- VNi<sub>7</sub>Sb<sub>2</sub>As<sub>2</sub> in I4/mmm, no. 139, antimony-121 Mössbauer spectra: r2SCAN Sb isomer shift δ (vs. InSb) -0.55 mm/s, eQV_zz(Sb) -2.05 mm/s, EFG V<sub>zz</sub> (Sb) 4.68 ×10²¹ V/m², Sb quadrupolar asymmetry parameter η<sub>Q</sub> 0.00
- CsAg<sub>2</sub>SbSe<sub>4</sub> in I222, no. 23, antimony-121 Mössbauer spectra: r2SCAN+rVV10 Sb isomer shift δ (vs. InSb) 1.11 mm/s, eQV_zz(Sb) -0.16 mm/s, EFG V<sub>zz</sub> (Sb) 0.36 ×10²¹ V/m², Sb quadrupolar asymmetry parameter η<sub>Q</sub> 0.05
- Ba<sub>5</sub>Bi<sub>5</sub>Sb<sub>2</sub> in C2/m, no. 12, antimony-121 Mössbauer spectra: r2SCAN+rVV10 Sb isomer shift δ (vs. InSb) -1.85 mm/s, eQV_zz(Sb) 18.39 mm/s, EFG V<sub>zz</sub> (Sb) -41.9 ×10²¹ V/m², Sb quadrupolar asymmetry parameter η<sub>Q</sub> 0.54
- Ra<sub>2</sub>AmSbO<sub>6</sub> in R-3m, no. 166, antimony-121 Mössbauer spectra: r2SCAN Sb isomer shift δ (vs. InSb) 7.71 mm/s, eQV_zz(Sb) 0.14 mm/s, EFG V<sub>zz</sub> (Sb) -0.32 ×10²¹ V/m², Sb quadrupolar asymmetry parameter η<sub>Q</sub> 0.00
- LaSbO<sub>3</sub> in P2<sub>1</sub>/m, no. 11, antimony-121 Mössbauer spectra: r2SCAN+rVV10 Sb isomer shift δ (vs. InSb) -0.58 mm/s, eQV_zz(Sb) 15.86 mm/s, EFG V<sub>zz</sub> (Sb) -36.2 ×10²¹ V/m², Sb quadrupolar asymmetry parameter η<sub>Q</sub> 0.06
- Ba8Sb3AsBr4 in R-3m, 121Sb Mössbauer spectrum: r2SCAN+rVV10 Sb isomer shift δ (vs. InSb) 1.17 mm/s, eQV_zz(Sb) -2.34 mm/s, EFG V<sub>zz</sub> (Sb) 5.34 ×10²¹ V/m², Sb quadrupolar asymmetry parameter η<sub>Q</sub> 0.24
- Mg<sub>2</sub>MnPd<sub>4</sub>Sb in R-3m, no. 166, antimony-121 Mössbauer spectra: r2SCAN Sb isomer shift δ (vs. InSb) 1.86 mm/s, eQV_zz(Sb) -0.68 mm/s, EFG V<sub>zz</sub> (Sb) 1.56 ×10²¹ V/m², Sb quadrupolar asymmetry parameter η<sub>Q</sub> 0.00
- Zr<sub>2</sub>Pt<sub>9</sub>Sb in P4/mmm, no. 123, antimony-121 Mössbauer spectra: r2SCAN Sb isomer shift δ (vs. InSb) 0.75 mm/s, eQV_zz(Sb) -2.48 mm/s, EFG V<sub>zz</sub> (Sb) 5.66 ×10²¹ V/m², Sb quadrupolar asymmetry parameter η<sub>Q</sub> 0.00